Computed values

compound & symmetry & theory & result & observed \\
\hline
CoCuAl3 & P3m1 & DFT (PBE) & heat of formation -0.40 eV atom⁻¹ & - \\
YFe2H4 & I4_1/a & DFT (r2SCAN) & net spin moment 0.78 μB/atom & YFe2H4 (phase not stated): saturation moment per atom = 0.523 μB (4.2 K, nominal hydrogen content) \\
Ag2SnF6 & P-31m & DFT (r2SCAN) & heat of formation -2.07 eV atom⁻¹ & - \\
La2MgAl2 & P4/mbm & DFT (r2SCAN) & calculated E_gap 0.00 eV & - \\
Sr3O2Cl2 & R-3m & r²SCAN+rVV10 & G-modulus 19 GPa; modulus of elasticity 47 GPa & - \\
Al3PSb2 & I-4m2 & DFT (PBEsol) & a-axis length 4.198 angstrom; lattice parameter c 17.75 angstrom; density ρ 3.772 g/cm^3; average nearest-neighbor distance 2.540 angstrom & - \\
ThRuBi & F-43m & DFT (PBEsol) & ρ(300 K) 135.2 μΩ-cm & - \\
RbLuS2 & R-3m & DFT (PBEsol) & compression modulus 49 GPa & - \\
GdPtHg & P-62m & DFT (r2SCAN) & G-modulus 30 GPa; modulus of elasticity 82 GPa & - \\
Sr5Ca4C9S3 & P21 & BEEF-vdW & heat of formation -0.70 eV atom⁻¹ & - \\
ZrRe2Si6 & I4/mmm & DFT (r2SCAN) & compression modulus 200 GPa & - \\
AgCrOF5 & Cm & DFT (r2SCAN) & heat of formation -1.96 eV atom⁻¹ & - \\
AgSe2 & Pa-3 & DFT (r2SCAN) & density ρ 6.38 g/cm^3; energy relative to competing phases -22 meV atom⁻¹; cohesive energy E_c 2.73 eV atom⁻¹; N(E_F) 0.50 per eV per atom & - \\
3R-molybdenum disulfide & R3m & r²SCAN+rVV10 & heat of formation -0.99 eV atom⁻¹ & MoS2 (molybdenite, P63/mmc): formation enthalpy = -271.8 kJ/mol (298.15 K) \\
AcIn3 & Pm-3m & DFT (r2SCAN) & net spin moment 0.00 μB/atom & - \\
BaGeTeO6 & P312 & HSEsol & calculated E_gap 5.25 eV & - \\